DFT results

[PBEsol] NiO (P3m1) (remark: another spin order may be lower): magnetic moment = 1.69 μB/formula unit
[AM05] Mn5Pt (Cmmm, no. 65) (remark: doubtful: the run may have ended in a false, metastable or unconverged electronic or spin state): magnetic moment = 0.00 μB/formula unit
[PBE] Cs3OI (P63/mmc): magnetic moment = 0.00 μB/formula unit
[HSE06] RbSnGeSbTe (P4_2, no. 77): magnetic moment = 0.00 μB/formula unit
[r2SCAN] BaPt2Bi2 (P2_1/m, no. 11): magnetic moment = 0.00 μB/formula unit
[r2SCAN] AgMn(SeO3)2 (P2_1/c, no. 14): magnetic moment = 0.00 μB/formula unit
[r2SCAN] V3Sb (Pm-3m, no. 221): magnetic moment = 0.00 μB/formula unit
[r2SCAN+rVV10] Cs3AlCl6 (Fm-3m, no. 225): magnetic moment = 0.00 μB/formula unit
[r2SCAN] Sc5Hf6N12 (C2/m, no. 12): magnetic moment = 0.00 μB/formula unit
[r2SCAN] PrAuSi (P6_3mc, no. 186) (remark: another spin order may be lower): magnetic moment = 2.13 μB/formula unit
[r2SCAN] Sc3Sn2 (Pnma, no. 62) (remark: the magnetic order is undecided): magnetic moment = 0.8 μB/formula unit
[r2SCAN] Ca4Y3Ir3 (Im-3m, no. 229): magnetic moment = 0.00 μB/formula unit